Calculated properties

r2SCAN meta-GGA predicts that SnBi4Po7 (P-3m1) has an electron-phonon coupling λ with 0.1 holes per atom in r2SCAN of 0.69, a logarithmic mean energy of the phonons that couple with 0.1 holes per atom in r2SCAN of 5.8 meV, a superconducting temperature by anisotropic theory with 0.1 holes per atom in r2SCAN of 2.2 K and a superconducting temperature with 0.1 holes per atom in r2SCAN of 2.1 K.
r2SCAN meta-GGA predicts that Ba<sub>6</sub>NiPd<sub>2</sub>Au (R3) has a formation energy of -0.3 eV per atom.
r²SCAN+rVV10 predicts that Rb<sub>5</sub>AgBi<sub>2</sub> (R-3m) has an electrons per atom (filled shells, Bi 6p) of 4.6 and a band centre from the valence band top (filled shells, Bi 6p) of -0.66 eV.
HSEsol gives BaRuAs (P4/nmm) a lowest optical phonon at the zone centre (negative if imaginary) of 65.55 cm⁻¹.
r²SCAN+rVV10 with HSE06 band edges predicts that alpha-GeSe (Pnma) has a n type limit below conduction band of 0.45 eV.
r²SCAN+rVV10 predicts that Tl<sub>4</sub>Ta<sub>2</sub>S<sub>11</sub> (P-1) has a distance to the next valence band of 0.04 eV.
r2SCAN meta-GGA gives FrBO2 (R-3c) an electrons per atom (filled shells, B 2p) of 1.1, a band centre from the valence band top (filled shells, B 2p) of -4.79 eV, an electrons per atom (filled shells, O 2p) of 5.0 and a band centre from the valence band top (filled shells, O 2p) of -2.75 eV.
r2SCAN meta-GGA gives Co4Zn3 (I4/mmm) a shear modulus of 57.5 GPa, a Young's modulus of 153 GPa, a Poisson ratio of 0.33, a density of 8.62 g/cm³, a hydrostatic bulk modulus of 150 GPa and a universal anisotropy index of 4.7.
r2SCAN meta-GGA gives Zr<sub>5</sub>Au<sub>4</sub>In (P4/mmm) a reflectance (450 nm) of 43 %, a reflectance (550 nm) of 47 %, a reflectance (633 nm) of 53 % and a reflectance (650 nm) of 54 %.
HSE06 hybrid DFT gives ordered AlAs<sub>0.5</sub>Sb<sub>0.5</sub> (P-4m2) (+2.4% (001) biaxial strain, out-of-plane dimension fixed) a lowest optical phonon at the zone centre (negative if imaginary) of 91.37 cm⁻¹.
PBE0 gives C on O's site next to Cl on O's site in monoclinic ZrO2 (P21/c) (remark: the host may rearrange around C_O–Cl_O(+7); C_O–Cl_O(+7) may not be converged; a level of C_O–Cl_O may be missing) a transition level above valence band (+7/+4) of 2.85 eV.
PBEsol+DMFT gives Ba<sub>2</sub>CaRuS<sub>6</sub> (I4/m) a largest lasting moment of a d shell in the paramagnet of 0.093 μB and a largest instantaneous moment of a d shell of 1.238 μB.
r²SCAN+rVV10 gives Tl<sub>3</sub>Br<sub>7</sub>Cl (Cm) a mean Bader basin volume (Tl) of 21.1 Å³, a mean Bader basin volume (Br) of 36.8 Å³ and a mean Bader basin volume (Cl) of 29.6 Å³.
r²SCAN with HSE06 band edges gives Pm on the Ba site in tetragonal barium molybdate (remark: further charges may be stable) a zero phonon line (hole capture at charge 0) of 4.28 eV, a relaxation energy (hole capture at charge 0) of 1.03 eV, a mean phonon energy (hole capture at charge 0) of 78 meV, a lower bound on the Huang Rhys factor (hole capture at charge 0) of 13.1, a classical barrier to nonradiative capture (hole capture at charge 0) of 2.58 eV and an emission peak if radiative (hole capture at charge 0) of 3.26 eV.
r²SCAN+U+rVV10 predicts that CsTiGeI<sub>6</sub> (C2) has an electron effective mass of 8.00 electron masses.
r2SCAN meta-GGA predicts that Nb<sub>3</sub>Fe<sub>8</sub>Ga (P3m1) has a magnetic moment of 1.4 μB per atom.
r2SCAN meta-GGA predicts that Pr<sub>6</sub>MoO<sub>12</sub> (R-3) has a volume of 16 Å³ per atom.
r²SCAN+rVV10 predicts that cubic KBr(100)/rhombohedral Ba<sub>2</sub>NF(10-14) has a work of separation of 0.247 J/m², a shortest distance across of 3.43 Å and an interface dipole of -0.370 eV.
HSE12s gives CoCu2In2 (P3m1) (at 16 GPa) (remark: doubtful: the run may have ended in a false, metastable or unconverged electronic or spin state) a volume of 15 Å³ per atom.
r2SCAN meta-GGA predicts that Ba2PbB6O12 (R-3c) (at 300 K) has a median speed (heat carriers) of 2.1 km/s.
DFT (PBEsol) predicts that In<sub>5</sub>GaAlN<sub>7</sub> (R3m) (uniaxial strain ε = -0.5% along [0001]) has an energy relative to the unstrained cell of 0.351 meV/atom and a uniaxial stress, positive in tension of -1.777 GPa.
r2SCAN meta-GGA gives TaNb<sub>4</sub>Pt (P2<sub>1</sub>/m) an interband ε2 (0.5 eV) of 131, an interband ε2 (0.75 eV) of 89, an interband ε2 (1 eV) of 61, an interband ε2 (1.25 eV) of 50, an interband ε2 (1.5 eV) of 41 and an interband ε2 (2 eV) of 27.
r2SCAN meta-GGA predicts that SrRh (Cmcm) has an absorption of a small sphere in water (400 to 700 nm) of 14 μm²/μm³ and an absorption of a small sphere in water (700 to 1350 nm) of 6.4 μm²/μm³.
r²SCAN+rVV10 predicts that the (001) facet of Ba<sub>3</sub>PtS<sub>2</sub> (Immm) (outermost layer a half-occupied layer of BaPt, subsurface BaS, from the bulk band edges) has a surface ionization energy of 4.3 eV.
r²SCAN50 predicts that Co substituting for Tl in NaLa2TlTe4 (P2/m) (1 in 4) has a calculated widest gap near the Fermi level of 3.668 eV, a calculated gap between filled and empty levels of 3.668 eV, a net spin moment of the cell of 2 μB and a largest spin moment on one atom of 1.966 μB.
r²SCAN+rVV10 gives CdH<sub>2</sub>Cl<sub>2</sub> (C2/m) a field gradient Vzz (Cd) of 1.78 ×10²¹ V/m², a field gradient's asymmetry (Cd) of 0.05, a field gradient Vzz (H) of 3.26 ×10²¹ V/m², a field gradient's asymmetry (H) of 0.00, a quadrupole coupling size (H) of 0.225 MHz and a highest NQR line (H) of 0.169 MHz.
HSE06 hybrid DFT predicts that NbPCl<sub>10</sub> (P-1) has a calculated least direct gap of 3.37 eV and a calculated band gap with spin-orbit coupling of 3.36 eV.
r²SCAN+rVV10 predicts that SrCaZnSbP (Cmc21) (at 300 K) has a frequency below which heat is carried in 100 nm grains (50%) of 54 cm-1 and a frequency below which heat is carried in 100 nm grains (90%) of 152 cm-1.
SCAN gives TiNbSe<sub>2</sub>Te<sub>2</sub> (P3m1) a density of states within about 0.2 eV of the Fermi level of 0.573 states/eV per atom.
LAK gives ThTlInF<sub>6</sub> (P-6) a calculated smallest direct gap of 2.690 eV.
r²SCAN+rVV10 predicts that monoclinic CoGe(001)/hexagonal CdS(10-10) has a shortest distance across of 2.13 Å and an interface dipole of -0.63 eV.
r2SCAN meta-GGA gives TiNbB<sub>3</sub> (Cmcm) a nearest neighbours (B–B) of 1.74 Å, a nearest neighbours (Nb–B) of 2.37 Å and a nearest neighbours (Ti–B) of 2.39 Å.